With HSE06 + spin-orbit coupling, we obtain for GeAsP (P2_1, No. 4) a Seebeck coefficient at zero doping and 900 K with 1/τ(E) ∝ DOS(E) of -597 μV/K.
With r2SCAN with HSE06 band edges, we obtain for a missing Zn atom in ordered Mg0.25Zn0.75Se (I-42m, No. 121) (4d position, fractional coordinates 0, 0.5, 0.25) (remark: further charges may be stable) a 0–0 transition energy for electron capture starting from charge state -1 of 1.36 eV, an E_rel (e⁻ capture at q = -1) of 0.43 eV, a mean phonon energy Eph for capture of an electron by the -1 charge state of 22 meV, a lower-bound Huang-Rhys factor for capture of an electron by the defect with charge -1 of 19.2, a configuration-coordinate crossing-point barrier for electron capture by the -1 charge state of 0.52 eV and an Eem (radiative e⁻ capture, initial charge -1) of 0.94 eV.